Task: estimate the r²SCAN result for Ga2Al (P-3m1).
Answer: net magnetic moment μ 0.0 μ_B/atom

Task: estimate the r2SCAN+rVV10 result for Rb$_2$CmCl$_5$ (Pnma).
Answer: principal EFG component V$_{zz}$ at the Rb site -2.05 ×10²¹ V/m², quadrupole asymmetry parameter for rubidium 0.91, modulus of the rubidium nuclear quadrupole coupling e²Qq/h 6.63 MHz and max. NQR freq. (Rb) 3.74 MHz